| formula | space group | theory | compression modulus [GPa] |
|---|---|---|---|
| NaLaSb | P63/mmc | DFT-r2SCAN | 42 |
| CoNi2Ga | P4/mmm | PET-OMat-S (machine-learned potential) | 175 |
| ordered Cd0.8Hg0.2Te | R3m | Stillinger-Weber (force field) | 43 |
| TaMnB | Pnma | DFT-r2SCAN | 242 |
| Sc4Mg3Ag | P4/mmm | DFT-r2SCAN | 58 |
| FePd3Pt4 | I4/mmm | DFT-r2SCAN | 225 |
| NbMo7 | I4/mmm | PET-OMat-S (machine-learned potential) | 238 |
| Sr5Zr2Ti2NbN10 | P4 | r2SCAN+rVV10 | 127 |